When TaFe4In (space group F-43m) is calculated with DFT (r2SCAN), the states at the Fermi level is 0.38 per eV per atom.

We ran r2SCAN+rVV10 on C13H14O2S2 (space group P-1) and found that its mean Bader charge (C) is 0.08 e, its mean Bader charge (H) is 0.07 e, its mean Bader charge (O) is -1.19 e and its mean Bader charge (S) is 0.19 e.

When ZnSiO3 (space group R-3c) is calculated with MACE-MPA-0 (machine-learned potential), the energy of formation is -2.05 eV/atom. In the lab, ZnSiO3 (phase not stated) shows a formation enthalpy of -294.6 kcal/mol (298 K).

We ran r2SCAN shifted to the HSE06 gap with spin–orbit coupling on Rb2LaBiTe4 (space group P2/m) and found that its computed onset above band gap is 0.22 eV, its onset of direct absorption at 10 per μm is 1.97 eV, its direct absorption at 589 nm is 18 per μm and its efficiency of an ideal solar cell 0.5 μm thick by direct absorption is 25.0 %.